Calculations on Gd₂(C₂O₄)(HPO₃)₂·4H₂O [P1̄] with r2SCAN yield an energy above hull of 110 meV/atom, a cohesive energy of 4.88 eV/atom and a density of 3.30 g/cm³. Calculations on TbOI [P4/nmm] with r²SCAN+rVV10 (remark: 4f levels left out) yield an energy above hull of 0.0 meV/atom, a density of 7.06 g/cm³ and a formation energy with spin-orbit coupling of -3.058 eV/atom. With PET-OMat-S (machine-learned potential), we obtain for NaTbO₂ [I4₁/amd] ((001) in-plane biaxial strain of -0.5%) a volume of 14 Å³ per atom. Calculations on ordered BaZnSn₀.₅Si₀.₅ [P6̄m2] with r2SCAN yield a wavelength (dip in reflectance) of 520 nm and a reflectance (dip in reflectance) of 32 %. Calculations on KInAl2Cl8 [R-3] with r²SCAN+rVV10 yield an energy above hull of 15 meV/atom, a cohesive energy of 3.63 eV/atom and a density of 2.42 g/cm³. Calculations on CsSr₂Nb₃O₁₀ [P4/mmm] with r2SCAN yield a bulk over shear modulus of 1.80, a longitudinal sound speed of 5.72 km/s, a transverse sound speed of 3.23 km/s, a mean sound speed of 3.59 km/s, a Debye temperature of 434 K and a minimum lattice thermal conductivity of 1.1 W/(m K). Calculations on V₂CrNi₆ [C2/m] with r2SCAN yield a nearest neighbours (V–Ni) of 2.42 Å and a nearest neighbours (Cr–Ni) of 2.49 Å. Calculations on MgZrFe₄ [F4̄3m] with r2SCAN yield a magnetisation of 1.07 T and a spin polarisation at Fermi level of -70 %.